DFT results

With r2SCAN+rVV10, we obtain for AgScS2 (P3m1) a ΔE vs. competing phases of 14 meV/atom.
Calculations on neodymium oxytungstate (P2_12_12_1) with r2SCAN+U yield a ΔE vs. competing phases of 19 meV/atom.